compound  space group  functional  unit cell volume [Å³]  number of formula units Z
Sr2GeS4  #11  r2SCAN  355.3  2